Simulation summary

According to r2SCAN+U, MoGd₂O₆ [C2/c, No. 15] has a volumetric mass density of 7.07 g/cm^3 and an energy relative to competing phases of -51 meV atom⁻¹.
According to mBEEF, BiMgRb [P4/nmm, No. 129] has an orientationally averaged effective hole mass (harmonic average) of 0.431 mₑ.
According to r2SCAN+rVV10, CoTb₇I₁₂ [R3̄, No. 148] has an ab-plane effective electron mass of 4.2 mₑ and an effective electron mass in the c direction of 1.4 mₑ.
According to DFT (r2SCAN), AlZnPt₂Ni₂Ti₂ [P4̄m2, No. 115] has an interband imaginary permittivity ε″ at 0.5 eV of 55, an interband imaginary permittivity ε″ at 0.75 eV of 52, an interband imaginary permittivity ε″ at 1 eV of 20, an interband imaginary permittivity ε″ at 1.25 eV of 13, an interband imaginary permittivity ε″ at 1.5 eV of 18 and an interband imaginary permittivity ε″ at 2 eV of 19.
According to DFT (r2SCAN), Al₅P₃Se₃ [Pmm2, No. 25] (remark: signs depend on the cell's orientation) has a Pockels tensor component r51 (electronic part) of 1.34 pm/V, a Pockels tensor component r23 (electronic part) of -1.55 pm/V, a Pockels tensor component r42 (electronic part) of -1.55 pm/V, a Pockels tensor component r13 (electronic part) of 1.34 pm/V and a Pockels tensor component r33 (electronic part) of 0.38 pm/V.
According to r2SCAN with spin–orbit coupling, Ca₃AsP₂ [P6̄2m, No. 189] has a valence-band spin splitting of 0.00 meV and a CB spin splitting of 0.00 meV.
At the DFT (r2SCAN) level, Si_N (site 1 of 3) in CrBa₅N₅ [C2/m, No. 12] (1 in 20) shows a lattice parameter a of 10.60 Å, a b lattice parameter of 11.81 Å, a c-axis length of 9.714 Å, an average bond length at the dopant site (6 nearest neighbors) of 3.092 Å and a per-atom volume change ΔV/V_0 of 4.445 %.
According to rVV10, TiS2 [P63mc] (+0.8% biaxial strain in the (0001) plane) has an energy relative to the unstrained structure of 1.144 meV atom⁻¹ and a half-trace of the in-plane stress tensor (compression negative) of 1.216 GPa.
At the r2SCAN+rVV10 level, Li₄ZrO₅ [C2/m, No. 12] shows a magnetic moment per atom of 0.00 μB per atom.
At the HSE06@PBE level, Ge₂N₂O [Imm2, No. 44] shows a calculated lowest direct band-gap energy E_dir of 4.505 eV.
At the r2SCAN+rVV10 level, Zr₂HfY₄O₁₂ [P1̄, No. 2] (remark: doubtful) shows an orientationally averaged effective hole mass (harmonic average) of 2.029 mₑ.
According to r2SCAN+rVV10, Rb₃SiS₃ [C2/m, No. 12] has a m* of holes at 8° from the normal to (001) of 1.3 mₑ, a hole effective mass along [010] of 1.9 mₑ and a m_h* (8° from a) of 5.3 mₑ.
According to r2SCAN+rVV10, RbK5As2 [P3m1] has a stiffness coefficient c11 of 28.4 GPa, a stiffness coefficient c12 of 13.1 GPa, a stiffness coefficient c13 of 5.2 GPa, a stiffness coefficient c33 of 33.0 GPa, a stiffness coefficient c44 of 5.4 GPa and a stiffness coefficient c14 of 0.0 GPa.
At the r2SCAN+rVV10 level, the (010) surface of AgZn3InS5 [P1] shows a surface energy γ of 0.51 J/m².
According to DFT (r2SCAN), Sc4OsCu2Ga [R-3m] has a Sc 3d partial density of states at the Fermi level per eV per Sc atom of 0.63, an Os 5d partial density of states at the Fermi level per eV per Os atom of 0.25, a Cu 3d partial density of states at the Fermi level per eV per Cu atom of 0.14, a Ga 4s partial density of states at the Fermi level per eV per Ga atom of 0.019 and a Ga 4p partial density of states at the Fermi level per eV per Ga atom of 0.28.
At the r2SCAN+D4 level, molybdite (molybdenum trioxide) shows a compression modulus of 54 GPa.
At the r2SCAN+U level, FeY₂O₅ [Pnma, No. 62] (at 600 K) shows a phononic part of the thermal conductivity of 3.0 W m-1 K-1, an isotopically pure κ_ph of 3.0 W m-1 K-1, a phonon thermal conductivity for a grain size of 100 nm of 2.3 W m-1 K-1, a thermal diffusivity of the lattice of 1.0 mm²/s, a volumetric specific heat at constant volume of 2.94 MJ/(m³ K) and a heat-capacity-weighted anharmonic phonon linewidth as a percentage of frequency of 5.1.
At the DFT (r2SCAN) level, MgTaPd2 [P4/mmm] shows an avg. Bader vol. (Mg) of 5.5 Å^3, an avg. Bader vol. (Ta) of 14.6 Å^3 and an avg. Bader vol. (Pd) of 21.5 Å^3.
At the r2SCAN with HSE06 band edges level, N_O in barium phosphate (Ba₃(PO₄)₂) [R3̄m, No. 166] (site 18h at 0.15 0.85 0.57, in the growth that favours it most) shows a formation energy (charge +1, Fermi level at VBM) of 0.69 eV, a formation energy (charge 0, Fermi level at VBM) of 1.93 eV and a formation energy (charge -1, Fermi level at VBM) of 4.75 eV.
At the DFT (r2SCAN) level, CuRuCa [Imma, No. 74] shows a volume-normalized absorption cross section of a small nanosphere in water (400–700 nm) of 16 μm²/μm³ and a volume-normalized absorption cross section of a small nanosphere in water (700–1350 nm) of 4.1 μm²/μm³.
According to r2SCAN+rVV10, the (100) surface of Pb4Pt3Sn5O24 [P2] has a surface energy γ of 1.55 J/m².
According to r2SCAN+U, Cr₃Ba₅O₁₂F [P6₃, No. 173] has a magnetization of 0.095 T.
At the r2SCAN+U level, BaV2F6 [P-31m] shows an average volume per atom of 16.2 Å³ per atom.
According to DFT (r2SCAN), GaEr₃S₆ [Cmc2₁, No. 36] (at 300 K) has an ω at 50% κ_ph accumulation of 38 cm⁻¹ and an ω at 90% κ_ph accumulation of 88 cm⁻¹.
At the DFT (r2SCAN) level, vanadium digermanide (VGe₂) [P6₂22, No. 180] shows a magnetization of 0.11 T and a spin polarization P at the Fermi energy of 34 %.
At the DFT (r2SCAN) level, Sc3Mg4Ag [P4/mmm] shows a Sc 3d partial density of states at the Fermi level per eV per Sc atom of 1.28 and an Ag 4d partial density of states at the Fermi level per eV per Ag atom of 0.027.
According to r2SCAN+rVV10, C₁₈H₂₂Cl₄N₆O₄Pt [P1̄, No. 2] has an average Bader charge of Pt of 1.22 e, an average Bader charge of C of 0.21 e, an average Bader charge of O of -0.49 e, an average Bader charge of N of -0.73 e, an average Bader charge of H of 0.14 e and an average Bader charge of Cl of -0.45 e.
At the DFT (r2SCAN) level, RhCo₂ [C2/m, No. 12] shows a magnetization of 1.57 T and a spin polarization P at the Fermi energy of -61 %.
At the DFT (PBEsol) level, inverse perovskite SnSr₃O (remark: without LO-TO splitting) shows a top zone-centre optical mode of 250 cm⁻¹.
According to r2SCAN with spin–orbit coupling, hole carriers in Ba₂TeF₂ [I4/mmm, No. 139] has a S at carrier concentration 1e+18 cm⁻³ and T = 900 K of 744 uV/K, a S at carrier concentration 1e+19 cm⁻³ and T = 900 K of 546 uV/K, a S at carrier concentration 1e+20 cm⁻³ and T = 900 K of 351 uV/K and a S at carrier concentration 1e+21 cm⁻³ and T = 900 K of 178 uV/K.
At the hybrid DFT (HSE06) level, Eu on Hf's site in amorphous HfO2 (mean over sites) (remark: this method missed its lab check; a learned potential made the glass; only 2 of 5 sites gave a value) shows an ε_vert(-1→0) − E_VBM of 0.11 eV and an E_C − E_t, vertical transition -1 → 0 of 5.57 eV.
According to r2SCAN+rVV10, Rb2OsO2Cl4 [I4/mmm] has an average volume per atom of 24.6 Å³ per atom.